Within r2SCAN meta-GGA, AcCaN4Tc [P2_1/m] is found to have a distance to the next valence band of 0.26 eV.

Be2SeTe [I-42d] was studied in r2SCAN meta-GGA, where its distance to the next valence band equals 0.01 eV.

C17H16ClN3O2 [P-1] was studied in r2SCAN+rVV10, where its distance to the next valence band equals 0.03 eV.

Within r2SCAN meta-GGA, NO2SrTa [Pmc2_1] is found to have a distance to the next valence band of 0.96 eV.

Within r2SCAN+rVV10, C15H6CuN7S [Pmn21] is found to have a distance to the next valence band of 0.00 eV.

Within r2SCAN meta-GGA, Al2CaH4O8Si [I4_1/a] is found to have a distance to the next valence band of 0.00 eV.

RbTl2ZnCl5 [I4/mcm] was studied in r2SCAN+rVV10, where its distance to the next valence band equals 0.00 eV.

Within r2SCAN+rVV10, Ba4CaSe5 [R-3m] is found to have a distance to the next valence band of 0.03 eV.

Within r2SCAN+rVV10, C15H19NO2S [P-1] is found to have a distance to the next valence band of 0.04 eV.

Within r2SCAN meta-GGA, B2BaS4 [Cc] is found to have a distance to the next valence band of 0.02 eV.

Cs4NdAc3S8 [R-3m] was studied in r2SCAN+rVV10, where its distance to the next valence band equals 0.00 eV.

Within r2SCAN meta-GGA, La2O9W2 [P-1] is found to have a distance to the next valence band of 0.13 eV.

Li4O6SbY [C2] was studied in r2SCAN meta-GGA, where its distance to the next valence band equals 0.12 eV.

B2C2Ra [I4/mcm] was studied in r2SCAN meta-GGA, where its distance to the next valence band equals 0.34 eV.

Within r2SCAN meta-GGA, FKO4SSn [P-1] is found to have a distance to the next valence band of 0.97 eV.

Within r2SCAN+rVV10, Cs2PaRbS4 [P2/m] is found to have a distance to the next valence band of 0.32 eV.

Within r2SCAN+rVV10, BaS4Sn3 [Cmcm] is found to have a distance to the next valence band of 0.41 eV.

Within r2SCAN+rVV10, Rb2HfSeS2 [Cmcm] is found to have a distance to the next valence band of 0.26 eV.

Within r2SCAN meta-GGA, Cu7KS4 [P1] is found to have a distance to the next valence band of 0.01 eV.

RbLi2(OH)3 [P21/m] was studied in r2SCAN meta-GGA, where its distance to the next valence band equals 0.00 eV.

F6SeSr [Fm-3m] was studied in r2SCAN meta-GGA, where its distance to the next valence band equals 2.23 eV.

CsPb2Rb3Zn2 [Pm] was studied in r2SCAN meta-GGA, where its distance to the next valence band equals 0.34 eV.

Within r2SCAN+rVV10, Ag2HgS3SnTe [Cm] is found to have a distance to the next valence band of 0.23 eV.

Ca3O4Zn [Cmmm] was studied in r2SCAN meta-GGA, where its distance to the next valence band equals 0.00 eV.

Within r2SCAN meta-GGA, CuLaS3Sr [Pnma] is found to have a distance to the next valence band of 0.13 eV.

Within r2SCAN meta-GGA, CORb [I4/mmm] is found to have a distance to the next valence band of 0.00 eV.

Within r2SCAN+rVV10, In4Se7Sr [Pmn2_1] is found to have a distance to the next valence band of 0.00 eV.

Ni3Rb2Se4 [Fddd] was studied in r2SCAN meta-GGA, where its distance to the next valence band equals 0.00 eV.

HfNb3O6 [R-3] was studied in r2SCAN meta-GGA, where its distance to the next valence band equals 0.35 eV.

AsS3Te [P2_1/c] was studied in r2SCAN+rVV10, where its distance to the next valence band equals 0.35 eV.

Within r2SCAN+rVV10, Na2HfBr6 [P-31m] is found to have a distance to the next valence band of 0.19 eV.

Within r2SCAN meta-GGA, HfO6S [Pnma] is found to have a distance to the next valence band of 0.00 eV.